Q: What does r²SCAN give for tetragonal Sm$_3$Mg$_2$In (#123) (remark: 4f moments left out; the magnetic order is undecided)?
A: The total spin moment is 0.45 μB/formula unit.

Task: estimate the r2SCAN+rVV10 result for orthorhombic La$_2$In$_3$Bi$_3$ (#47).
Answer: total magnetic moment per formula unit 0.00 μB

Task: estimate the HSE06 result for tetragonal Mn$_2$FeZn (#123) (remark: doubtful: the cell isn't fully relaxed).
Answer: magnetic moment 10.73 μB per formula unit

Q: What does r²SCAN give for cubic In$_2$SnS$_4$ (#227)?
A: The net moment m per formula unit is 0.00 Bohr magnetons.

Q: What does r²SCAN give for SrNi2Ge (P63/mmc)?
A: The magnetic moment per formula unit is 0.00 μB.

Q: What does r²SCAN give for Pb3Zn2O8 (C2/m)?
A: The net moment m per formula unit is 0.00 Bohr magnetons.

Task: estimate the RPBE result for spessartine (Mn$_3$Al$_2$Si$_3$O$_{12}$) (remark: in its own antiferromagnetic order).
Answer: total moment μ$_{tot}$ 0.00 μB per formula unit

Q: What does r2SCAN+rVV10 give for monoclinic SnGeTeSe (#11)?
A: The total spin moment per formula unit is 0.00 μB.

Q: What does r2SCAN+rVV10 give for tetragonal LaZn$_4$ (#139)?
A: The total spin moment is 0.00 μB per formula unit.

Task: estimate the r2SCAN+rVV10 result for tetragonal Cs$_3$PdH$_4$F (#123).
Answer: total magnetic moment per formula unit 0.00 μB

Task: estimate the r²SCAN result for hexagonal Nb$_2$BP (#194).
Answer: total spin moment 0.00 μB/formula unit

Task: estimate the HSE06+D3(BJ) result for monoclinic Cu$_3$AgBr$_2$Cl$_6$ (#8) (remark: doubtful: a missing or small moment may come from starting with too little spin, or none; another spin order may be lower).
Answer: total moment μ$_{tot}$ 2.67 μB per formula unit

Q: What does BEEF-vdW give for hexagonal Ti$_2$PtAl$_3$ (#194) (remark: another spin order may be lower)?
A: The magnetic moment is 1.40 μB per formula unit.

Task: estimate the optB88-vdW+U result for MgMnC2O6 (R-3) (remark: other calculations of this phase find no net moment).
Answer: magnetic moment 5.0 μB per formula unit

Task: estimate the r2SCAN+rVV10 result for Ba2Cd2Bi3 (C2/m).
Answer: magnetic moment 0.00 μB per formula unit

Q: What does r2SCAN+U give for rhombohedral FrNpBr$_6$ (#166)?
A: The net magnetic moment is 0.00 μB/formula unit.

Q: What does r²SCAN give for triclinic AgAuMn$_2$F$_6$ (#2)?
A: The magnetic moment is 0.00 μB per formula unit.

Task: estimate the PBEsol+SOC result for monoclinic Gd$_3$Cu$_2$AgO$_6$ (#12) (remark: another spin order may be lower).
Answer: total magnetic moment 20.86 μB/formula unit

Q: What does r²SCAN give for trigonal Ni$_2$GeTe (#156)?
A: The magnetic moment is 0.00 μB/formula unit.

Q: What does GGA-PBE give for hexagonal TiNbN$_2$ (#187) (remark: another spin order may be lower)?
A: The net moment per formula unit is 0.76 μB.

Task: estimate the r2SCAN+D3 result for CrF2 (P21/c) (remark: D3 may have made this false).
Answer: net moment m per formula unit 4.00 Bohr magnetons

Q: What does r2SCAN+U give for monoclinic NaMnMoO$_4$F (#15)?
A: The net magnetic moment is 0.00 μB per formula unit.

Task: estimate the LDA+U result for cubic In$_2$MnZnF$_6$ (#225) (remark: other calculations of this phase find no net moment).
Answer: total spin moment 5.0 μB per formula unit

Task: estimate the HSE06 result for rhombohedral TiGaO$_3$ (#161) (remark: another spin order may be lower).
Answer: net magnetic moment 1.0 μB/formula unit

Q: What does r²SCAN give for trigonal SrCdSbH (#156)?
A: The magnetic moment is 0.00 μB/formula unit.

Q: What does r²SCAN give for tetragonal Na$_2$InAlTe$_4$ (#82)?
A: The total magnetic moment is 0.00 μB per formula unit.

Q: What does r2SCAN+U give for orthorhombic UNb$_2$O$_7$ (#63)?
A: The net magnetic moment is 2.0 μB/formula unit.

Q: What does r²SCAN give for tetragonal CsTi$_2$OTe$_2$ (#123)?
A: The net moment is 0.00 μB/formula unit.

Q: What does GGA-PBE give for tetragonal potassium perruthenate (KRuO$_4$) (#88) (remark: other calculations of this phase find no net moment)?
A: The net moment is 1.00 μB/formula unit.

Q: What does r²SCAN give for tetragonal K$_3$VF$_7$ (#127) (remark: another spin order may be lower)?
A: The magnetic moment is 1.00 μB per formula unit.

Q: What does r²SCAN give for triclinic Fe$_2$OCl$_4$ (#2)?
A: The total magnetic moment per formula unit is 0.00 μB.

Task: estimate the r2SCAN+rVV10 result for Rb2Y2US6 (C2/m, #12).
Answer: total moment μ$_{tot}$ 0.00 μB per formula unit